Calculated properties

[PBEsol] TaSiAs in P4/nmm, no. 129 (remark: doubtful: the k-mesh, or the interpolation on it, may be too coarse): orientationally averaged unscreened plasma frequency = 2.625 eV, Drude ħω_p (ab-plane component) = 2.372 eV, c-axis Drude plasma frequency = 3.068 eV, (ρλ)_avg over directions = 34.32 10⁻¹⁶ Ω m², bulk resistivity × MFP, basal plane = 37.71 10⁻¹⁶ Ω m², ρλ along the c-axis = 29.09 10⁻¹⁶ Ω m²